First-principles data

HSE06 gives the V_{Si}-H_{i} associate in sinoite (Si2N2O) (remark: v_Si–H_i(-3) may not be converged; v_Si(-4) may not be converged; v_Si can rearrange into a lower defect) a binding energy Eb for Fermi energy at the conduction band edge (> 0 is attractive) of -0.26 eV.
PET-OMat-S (machine-learned potential) gives Zr2Zn2Al3In (Fmmm) a ΔHf of -0.4 eV/atom.
r2SCAN+rVV10 gives a Re(10-10) contact to PdSe2 monolayer (remark: the sheet didn't stay whole) a rigid work of separation of 5.071 J/m2, a monolayer–substrate separation of 1.629 angstrom, a WF of the contact of 4.812 eV and a vacuum level shift on adding the 2D layer of 0.519 eV.
r2SCAN with HSE06 band edges predicts that the point defect Mo_{Sb} in CsSbF6 (R-3) has a (0/+) charge transition level above the VBM of 4.18 eV, a (0/+) charge transition level below the CBM of 3.67 eV, a (−/0) charge transition level above the VBM of 6.71 eV and a (−/0) charge transition level below the CBM of 1.14 eV.